{"compound": "TmP", "space_group": "Fm-3m", "method": "GGA-PBE", "G-modulus [GPa]": 65, "E-modulus [GPa]": 156}
{"compound": "YPtGe", "space_group": "Cmc21", "method": "the RPA on formation and cohesion (on PBEsol's orbitals)", "energy of formation from the elements within the RPA [eV/atom]": -1.16}
{"compound": "NaFeF3", "space_group": "Pnma", "method": "r²SCAN+U", "computed energy band gap [eV]": 3.02}
{"compound": "IrBi4Br2", "space_group": "I4/m", "method": "GGA-PBE", "formation energy per atom [eV/atom]": -0.28}
{"compound": "InAl3Sb2As2", "space_group": "P-4m2", "method": "GGA-PBE", "computed Eg (direct) [eV]": 0.871}
{"compound": "LaErCl6", "space_group": "P-3", "method": "r²SCAN+rVV10", "remark": "4f moments left out", "net spin moment [μB per atom]": 0.00}
{"compound": "KBr2Cl", "space_group": "P21/m", "method": "r²SCAN+rVV10", "decomposition energy (negative if stable) [meV atom⁻¹]": 22}
{"compound": "1T-TiTe2", "space_group": "P-3m1", "method": "phonons alone in r²SCAN, at 300 K", "electron λ_mfp (300 K, r2SCAN) [nm]": 4.6}
{"compound": "ZnSiN2", "space_group": "R-3m", "system": "biaxial ε∥ = -1%, (11-20) plane", "method": "GGA-PBEsol", "bulk modulus K [GPa]": 271}
{"compound": "Sb2SeI", "space_group": "R-3m", "method": "rev-vdW-DF2", "net spin moment [μB per atom]": 0.00}
{"compound": "Y(BF4)F2", "space_group": "I-4", "method": "r²SCAN", "cell volume per atom [A^3/atom]": 13.5}
{"compound": "greenockite (CdS)", "method": "HSE", "computed smallest direct gap [eV]": 2.19, "experiment": "band gap 2.42 eV (wurtzite, at Γ)"}
{"compound": "W2RuRhB2", "space_group": "Amm2", "method": "r²SCAN", "computed energy band gap [eV]": 0.00}
{"compound": "MoO3·H2O", "space_group": "C2", "method": "r²SCAN+rVV10", "net spin moment [μB per atom]": 0.00}
{"compound": "RaCuP", "space_group": "P63/mmc", "method": "r²SCAN+rVV10", "volumetric mass density [g/cc]": 7.28, "cohesive energy Ec [eV/atom]": 3.87, "N(EF) [per eV per atom]": 0.05}
{"compound": "LiAlTe2", "space_group": "I-42d", "method": "r²SCAN", "cell volume per atom [A^3/atom]": 30.2}